First-principles data

Q: What does DFT-r2SCAN give for monoclinic Pd2PtAu2 in C2/m?
A: The mean Pd Bader volume is 14.9 Å^3, the mean Pt Bader volume is 17.2 Å^3 and the mean Au Bader volume is 16.9 Å^3.

Q: What does DFT-r2SCAN give for rhombohedral AlH3 in R-3c?
A: The mean Al Bader volume is 4.5 Å^3 and the mean H Bader volume is 9.6 Å^3.